Calculated properties

## monoclinic Y2RhBi (space group P2_1/m, no. 11)
r²SCAN+rVV10 results
states at the Fermi level per eV per atom of its element (Y 4d): 0.15
states at the Fermi level per eV per atom of its element (Rh 4d): 0.14
states at the Fermi level per eV per atom of its element (Bi 6s): 0.006
states at the Fermi level per eV per atom of its element (Bi 6p): 0.24

## rhombohedral Ga4BNP4 (space group R3m, no. 160)
HSE results
electron effective mass: 0.19 electron masses

## tetragonal Ca4AsPO (space group I4mm, no. 107)
HSE results
electronic permittivity: 6.45
refractive index: 2.54
birefringence: 0.078
reflectance below the gap: 0.189
electronic polarisability: 23.9 Å³ per formula unit

## tetragonal Ti4Zn (space group I4/mmm, no. 139), biaxially strained by -2.4% in the (100) plane
r²SCAN+D3(BJ)-ATM results
density of states within about 0.2 eV of the Fermi level: 1.194 states/eV per atom
energy relative to the unstrained cell: 11.98 meV/atom
mean in-plane stress, positive in tension: -4.675 GPa